Simulation summary

Within r2SCAN+rVV10, amorphous (GeO2)0.75(Ta2O5)0.25 (remark: a learned potential made the glass) is found to have a vibrational entropy at 300 K of 2.33 k_B per atom and a zero-point energy of 76.4 meV/atom.
amorphous Si33C67 (at.%, 2.208 g/cc) was studied in r2SCAN+rVV10 (remark: a learned potential made the glass), where its vibrational entropy at 300 K equals 1.27 k_B per atom and its zero-point energy equals 117 meV/atom.
Within r2SCAN, amorphous Fe73Nb14Ta13 (at.%) (remark: a learned potential made the glass; some cells are partly ordered) is found to have a vibrational entropy at 300 K of 3.82 k_B per atom and a zero-point energy of 33.8 meV/atom.
Within r2SCAN+rVV10, amorphous Si0.73Mg0.27O0.399N0.888 (remark: a learned potential made the glass) is found to have a vibrational entropy at 300 K of 1.47 k_B per atom and a zero-point energy of 102 meV/atom.
amorphous Si/Sn-doped In2O3 (10 cation % Si and 6 cation % Sn) was studied in r2SCAN+rVV10 (remark: a learned potential made the glass), where its vibrational entropy at 300 K equals 2.59 k_B per atom and its zero-point energy equals 65.4 meV/atom.
Within r2SCAN+rVV10, amorphous Si75C17O8 at 2.451 g/cm³ (remark: a learned potential made the glass) is found to have a vibrational entropy at 300 K of 2.00 k_B per atom and a zero-point energy of 75.6 meV/atom.
Within r2SCAN+rVV10, amorphous (SnO2)0.699(In2O3)0.093(SiO2)0.109(WO3)0.098 (remark: a learned potential made the glass) is found to have a vibrational entropy at 300 K of 2.37 k_B per atom and a zero-point energy of 71.9 meV/atom.
Within r2SCAN+rVV10, amorphous C64Si19B17 at 2.982 g/cm³ (remark: a learned potential made the glass) is found to have a vibrational entropy at 300 K of 0.876 k_B per atom and a zero-point energy of 134 meV/atom.
amorphous Ga17Ge45Te12Se26 (at.%) was studied in r2SCAN+rVV10 (remark: a learned potential made the glass), where its vibrational entropy at 300 K equals 4.65 k_B per atom and its zero-point energy equals 27.5 meV/atom.
Within r2SCAN+rVV10, amorphous La20Sc20O60 (at.%) (remark: a learned potential made the glass) is found to have a vibrational entropy at 300 K of 2.68 k_B per atom and a zero-point energy of 57.8 meV/atom.
amorphous C58H37Si5 (2.459 g/cc) was studied in r2SCAN+rVV10 (remark: a learned potential made the glass; the glass is under strong stress), where its vibrational entropy at 300 K equals 0.535 k_B per atom and its zero-point energy equals 221 meV/atom.
amorphous (ZrO2)0.77(TiO2)0.23 was studied in r2SCAN+rVV10 (remark: a learned potential made the glass), where its vibrational entropy at 300 K equals 2.16 k_B per atom and its zero-point energy equals 70.4 meV/atom.
Within r2SCAN+rVV10, amorphous (SiO2)0.686(Bi2O3)0.143(HfO2)0.171 (remark: a learned potential made the glass) is found to have a vibrational entropy at 300 K of 2.25 k_B per atom and a zero-point energy of 86.4 meV/atom.
amorphous (ZnO)0.701(Ga2O3)0.149(In2O3)0.149 was studied in r2SCAN+rVV10 (remark: a learned potential made the glass), where its vibrational entropy at 300 K equals 2.72 k_B per atom and its zero-point energy equals 61.1 meV/atom.
Within r2SCAN, amorphous Co81W5B14 (at.%) (remark: a learned potential made the glass) is found to have a vibrational entropy at 300 K of 3.28 k_B per atom and a zero-point energy of 43.8 meV/atom.
Within r2SCAN+rVV10, amorphous (HfO2)0.83(Al2O3)0.17 (remark: a learned potential made the glass) is found to have a vibrational entropy at 300 K of 2.23 k_B per atom and a zero-point energy of 73.5 meV/atom.
amorphous W76Ni24 (at.%) was studied in r2SCAN (remark: a learned potential made the glass; some cells are partly ordered), where its vibrational entropy at 300 K equals 4.38 k_B per atom and its zero-point energy equals 28.0 meV/atom.
Within r2SCAN+rVV10, amorphous (HfO2)0.619(Al2O3)0.19(ZrO2)0.19 (remark: a learned potential made the glass) is found to have a vibrational entropy at 300 K of 2.16 k_B per atom and a zero-point energy of 74.3 meV/atom.
Within r2SCAN+rVV10, amorphous Si5B20C75 (at.%, 2.945 g/cc) (remark: a learned potential made the glass) is found to have a vibrational entropy at 300 K of 0.636 k_B per atom and a zero-point energy of 151 meV/atom.
Within r2SCAN+rVV10, amorphous (ZnO)0.38(SnO2)0.354(In2O3)0.152(Ga2O3)0.114 (remark: a learned potential made the glass) is found to have a vibrational entropy at 300 K of 2.56 k_B per atom and a zero-point energy of 64.1 meV/atom.
Within r2SCAN, amorphous Fe81Si3.5B13.5C2 (at.%) (remark: a learned potential made the glass) is found to have a vibrational entropy at 300 K of 3.09 k_B per atom and a zero-point energy of 46.9 meV/atom.
Within r2SCAN, amorphous W67Si33 (at.%) (remark: a learned potential made the glass) is found to have a vibrational entropy at 300 K of 3.79 k_B per atom and a zero-point energy of 38.1 meV/atom.
amorphous Si0.95Y0.05O0.439N1.024 was studied in r2SCAN+rVV10 (remark: a learned potential made the glass), where its vibrational entropy at 300 K equals 1.34 k_B per atom and its zero-point energy equals 108 meV/atom.
amorphous Hf0.89La0.11O1.803N0.095 was studied in r2SCAN+rVV10 (remark: a learned potential made the glass), where its vibrational entropy at 300 K equals 2.53 k_B per atom and its zero-point energy equals 65.7 meV/atom.
Within r2SCAN+rVV10, amorphous Ge29Si30Se22S19 (at.%) (remark: a learned potential made the glass) is found to have a vibrational entropy at 300 K of 3.69 k_B per atom and a zero-point energy of 42.4 meV/atom.
Within r2SCAN+rVV10, amorphous Al77Hf17Sr6 oxide (remark: a learned potential made the glass) is found to have a vibrational entropy at 300 K of 1.82 k_B per atom and a zero-point energy of 84.4 meV/atom.
amorphous (Al2O3)0.818(SiO2)0.182 was studied in r2SCAN+rVV10 (remark: a learned potential made the glass), where its vibrational entropy at 300 K equals 1.55 k_B per atom and its zero-point energy equals 93.0 meV/atom.
Within r2SCAN+rVV10, amorphous Sn47Ga45Zn8 oxide (remark: a learned potential made the glass) is found to have a vibrational entropy at 300 K of 2.33 k_B per atom and a zero-point energy of 69.3 meV/atom.
Within r2SCAN+rVV10, amorphous (La2O3)0.37(TiO2)0.63 (remark: a learned potential made the glass) is found to have a vibrational entropy at 300 K of 2.62 k_B per atom and a zero-point energy of 62.7 meV/atom.
amorphous Al0.75Si0.16Y0.09O0.807N0.516 was studied in r2SCAN+rVV10 (remark: a learned potential made the glass), where its vibrational entropy at 300 K equals 1.59 k_B per atom and its zero-point energy equals 92.6 meV/atom.
amorphous Ti71Zr29 oxide was studied in r2SCAN+rVV10 (remark: a learned potential made the glass), where its vibrational entropy at 300 K equals 2.08 k_B per atom and its zero-point energy equals 73.3 meV/atom.
Within r2SCAN+rVV10, amorphous Ge36As20Te19Se25 (at.%) (remark: a learned potential made the glass) is found to have a vibrational entropy at 300 K of 4.91 k_B per atom and a zero-point energy of 26.1 meV/atom.